Simulation summary

Calculations on Ni6Pd2N (Fm-3m) with r2SCAN meta-GGA yield an energy above hull (E$_{hull}$) of 61 meV per atom, an E$_{coh}$ of 4.49 eV per atom, a DOS(E$_F$) of 1.21 per eV per atom, a Sommerfeld constant without mass enhancement of 25.65 mJ/(mol K²) and a D$_{calc}$ of 9.63 g/cc. Calculations on Ti$_2$InC MAX phase (+1.2% equibiaxial strain in (10$\bar{1}$0)) with PBEsol+DMFT yield an electronic specific heat coefficient C$_{el}$/T of 3.060 mJ/(mol K²). With PBEsol+DMFT, we obtain for TaNbAsN (Pc) an electronic specific heat coefficient C$_{el}$/T of 1.684 mJ/(mol K²). Calculations on Am1 O15 Sr4 Ti5 (No. 12) with r²SCAN+U yield an energy above hull (E$_{hull}$) of 3 meV per atom, a DOS(E$_F$) of 0.17 per eV per atom, a Sommerfeld constant without mass enhancement of 10.2 mJ/(mol K²), a D$_{calc}$ of 5.95 g/cc and a formation energy per atom including spin-orbit coupling of -3.432 eV per atom. Calculations on Mn2 O7 Tm2 (No. 227) with r²SCAN+U yield a 50 K vibrational entropy of 14 J/(mol K), a 100 K vibrational entropy of 47 J/(mol K), a 200 K vibrational entropy of 124 J/(mol K), a 298 K vibrational entropy of 197 J/(mol K), a 600 K vibrational entropy of 359 J/(mol K) and a 1000 K vibrational entropy of 492 J/(mol K). With r2SCAN meta-GGA, we obtain for TaNiIrAl (F-43m) an energy above hull (E$_{hull}$) of 82 meV per atom, an E$_{coh}$ of 6.46 eV per atom, a DOS(E$_F$) of 0.62 per eV per atom, a Sommerfeld constant without mass enhancement of 5.80 mJ/(mol K²), a D$_{calc}$ of 13.33 g/cc and a formation energy per atom including spin-orbit coupling of -0.628 eV per atom. Calculations on Pd4 Ti3 Zn2 (No. 12) with r2SCAN meta-GGA yield an energy above hull (E$_{hull}$) of 55 meV per atom, an E$_{coh}$ of 4.24 eV per atom, a DOS(E$_F$) of 0.49 per eV per atom, a Sommerfeld constant without mass enhancement of 10.44 mJ/(mol K²) and a D$_{calc}$ of 8.56 g/cc. Calculations on ordered TaW$_{0.25}$Mo$_{0.75}$ (No. 47) with r2SCAN meta-GGA yield an energy above hull (E$_{hull}$) of 7 meV per atom, an E$_{coh}$ of 7.26 eV per atom, a DOS(E$_F$) of 0.67 per eV per atom, a Sommerfeld constant without mass enhancement of 3.18 mJ/(mol K²), a D$_{calc}$ of 14.88 g/cc and a formation energy per atom including spin-orbit coupling of -0.176 eV per atom. Calculations on Pd9 Rh4 Ti11 (No. 65) with r2SCAN meta-GGA yield an energy above hull (E$_{hull}$) of 42 meV per atom, an E$_{coh}$ of 5.22 eV per atom, a DOS(E$_F$) of 0.63 per eV per atom, a Sommerfeld constant without mass enhancement of 35.8 mJ/(mol K²) and a D$_{calc}$ of 8.52 g/cc. With r2SCAN meta-GGA, we obtain for Ir1 Sc2 Y1 (No. 62) an energy above hull (E$_{hull}$) of 48 meV per atom, an E$_{coh}$ of 5.45 eV per atom, a DOS(E$_F$) of 0.94 per eV per atom, a Sommerfeld constant without mass enhancement of 8.84 mJ/(mol K²), a D$_{calc}$ of 6.63 g/cc and a formation energy per atom including spin-orbit coupling of -0.623 eV per atom. With r²SCAN, harmonic, at constant volume, we obtain for PtGaO4 (I41md) a harmonic vibrational heat capacity at 298 K calculated with r2SCAN of 107.4 J/(mol K). Calculations on Ir2 Pt3 Ti4 (No. 12) with r2SCAN meta-GGA yield an energy above hull (E$_{hull}$) of 72 meV per atom, an E$_{coh}$ of 6.48 eV per atom, a DOS(E$_F$) of 0.62 per eV per atom, a Sommerfeld constant without mass enhancement of 13.23 mJ/(mol K²), a D$_{calc}$ of 14.15 g/cc and a formation energy per atom including spin-orbit coupling of -0.910 eV per atom. Calculations on Cu3 Sc3 Zr2 (No. 71) with r2SCAN meta-GGA yield an energy above hull (E$_{hull}$) of 49 meV per atom, an E$_{coh}$ of 4.55 eV per atom, a DOS(E$_F$) of 0.82 per eV per atom, a Sommerfeld constant without mass enhancement of 15.52 mJ/(mol K²) and a D$_{calc}$ of 5.64 g/cc. Calculations on Co1 Se2 Zr6 (No. 189) with PBEsol+DMFT yield an electronic specific heat coefficient C$_{el}$/T of 12.960 mJ/(mol K²). With PBEsol+DMFT, we obtain for Bi8 Ni1 Rh2 Zn1 (No. 139) an electronic specific heat coefficient C$_{el}$/T of 12.77 mJ/(mol K²). With r²SCAN, quasi-harmonic to first order, at constant pressure, with the electrons' part, if any, we obtain for Sc3GaC (Pm-3m) a heat capacity at constant pressure at room temperature (r2SCAN) of 108.5 J/(mol K).